First-principles data

Task: estimate the r2SCAN with HSE06 band edges result for Zn on Cu's site in MgCuP (Pnma) (remark: further charges may be stable).
Answer: (0/+) defect level above the top of the valence band 0.48 eV and (0/+) defect level below the bottom of the conduction band 0.01 eV

Q: What does DD-RSH-CAM give for the fluorine vacancy in SrZrF6 (#67) (crystallographic site 16o, (x, y, z) = (0.19, 0.13, 0.74))?
A: The (0/+) defect level above the top of the valence band is 10.06 eV, the (0/+) defect level below the bottom of the conduction band is 2.53 eV, the (-/0) defect level above the top of the valence band is 10.59 eV and the (-/0) defect level below the bottom of the conduction band is 1.99 eV.

Q: What does r2SCAN with HSE06 band edges give for F vacancy in BaCa2(CO3)2F2 (Cmcm) (remark: further charges may be stable)?
A: The (0/+) defect level above the top of the valence band is 5.24 eV, the (0/+) defect level below the bottom of the conduction band is 1.54 eV, the (-/0) defect level above the top of the valence band is 6.55 eV and the (-/0) defect level below the bottom of the conduction band is 0.22 eV.

Task: estimate the r2SCAN with HSE06 band edges result for substitutional vanadium on the zirconium site in o-Zr3N4 (4c (0.07, 0.25, 0.12)).
Answer: (0/+) defect level above the top of the valence band 1.42 eV, (0/+) defect level below the bottom of the conduction band 0.57 eV and (-/0) defect level above the top of the valence band 1.67 eV

Q: What does HSE06 hybrid DFT give for the oxygen self-interstitial in RbGaCr2O8 (#12) (remark: further charges may be stable)?
A: The (0/+) defect level above the top of the valence band is 1.91 eV, the (0/+) defect level below the bottom of the conduction band is 1.85 eV, the (-/0) defect level above the top of the valence band is 3.50 eV and the (-/0) defect level below the bottom of the conduction band is 0.26 eV.

Task: estimate the r2SCAN+rVV10 with HSE06 band edges result for substitutional fluorine on the selenium site in KCu2NbSe4 (#40) (at (0.25, 0.29, 0.49) on the 4b Wyckoff position).
Answer: (0/+) defect level above the top of the valence band 1.31 eV, (0/+) defect level below the bottom of the conduction band 0.90 eV, (-/0) defect level above the top of the valence band 1.89 eV and (-/0) defect level below the bottom of the conduction band 0.32 eV

Q: What does r2SCAN meta-GGA give for the carbon–silicon complex (C_{N}–Si_{Ga}) in GaN?
A: The (0/+) defect level above the top of the valence band is -0.10 eV.

Q: What does HSE06 hybrid DFT give for substitutional aluminum on the beryllium site in ZnBeSe2 (#122)?
A: The (-/+) defect level above the top of the valence band is 3.16 eV and the (-/+) defect level below the bottom of the conduction band is 0.45 eV.

Q: What does r2SCAN with HSE06 band edges give for interstitial H in Ga3AlO6 (R-3)?
A: The (-/+) defect level above the top of the valence band is 4.89 eV and the (-/+) defect level below the bottom of the conduction band is 0.39 eV.

Q: What does HSE06 hybrid DFT give for substitutional chlorine on the oxygen site in scheelite ScVO4 (remark: further charges may be stable)?
A: The (0/+) defect level above the top of the valence band is 2.39 eV and the (0/+) defect level below the bottom of the conduction band is 1.59 eV.

Q: What does DD-RSH-CAM give for an interstitial copper atom in α-KHF2 (#140) (remark: further charges may be stable)?
A: The (-/0) defect level above the top of the valence band is 11.12 eV and the (-/0) defect level below the bottom of the conduction band is 2.91 eV.

Q: What does HSE06 hybrid DFT give for Ag on In's site in delafossite AgInO2 (R-3m)?
A: The (-/0) defect level above the top of the valence band is 1.04 eV and the (-/0) defect level below the bottom of the conduction band is 0.58 eV.

Q: What does r2SCAN meta-GGA give for the calcium–strontium complex (Ca_{Hf}–Sr_{Hf}) in m-HfO2 (remark: the host may rearrange around Ca_Hf–Sr_Hf(0); the host may rearrange around Ca_Hf–Sr_Hf(-1))?
A: The (-/0) defect level above the top of the valence band is 0.19 eV.

Task: estimate the r2SCAN with HSE06 band edges result for substitutional nitrogen on the oxygen site in monoclinic LaTaO4 (Wyckoff 4e, x = 0.33, y = 0.67, z = 0.95).
Answer: (2+/3+) defect level above the top of the valence band 2.05 eV and (2+/3+) defect level below the bottom of the conduction band 2.98 eV

Q: What does r2SCAN with HSE06 band edges give for an interstitial hydrogen atom in Li3AlF6 (#33)?
A: The (-/+) defect level above the top of the valence band is 6.72 eV and the (-/+) defect level below the bottom of the conduction band is 3.98 eV.

Task: estimate the HSE06 hybrid DFT result for the oxygen self-interstitial in Ba2PtZrO6 (#225) (remark: further charges may be stable).
Answer: (2-/0) defect level above the top of the valence band 2.70 eV and (2-/0) defect level below the bottom of the conduction band 0.61 eV